MgCd3O4 in Pm-3m / revTPSS / unit cell volume 100.5 Å³ / number of formula units Z 1
orthorhombic CuHfKSe4Zn in Ama2, No. 40 / r²SCAN+rVV10 / unit-cell volume (Z = 4) 865.0 Å³ / volume per atom 27.03 Å³
tetragonal FeLaPtSn2 in I-4m2, No. 119 / RPBE / unit-cell volume (Z = 2) 237.8 Å³ / volume per atom 23.78 Å³
monoclinic As3GaIn5Sb3 in Cm, No. 8 / r2SCAN / unit-cell volume 737.7 Å³ / number of formula units Z 2
hexagonal barium hafnium sulfide in P63/mmc, No. 194 / r²SCAN+rVV10 / unit cell volume (10 atoms) 249.5 Å³
orthorhombic Pt2U in Cmcm, No. 63 / r2SCAN / conventional cell volume 236.2 Å³ / number of formula units Z 4
Ca3PF3 in Pm-3m / PBE / unit cell volume 149.0 Å³ / number of formula units Z 1
cubic PtRu3 in Pm-3m, No. 221 / r2SCAN / volume of the unit cell 55.62 Å³ / number of atoms in the cell 4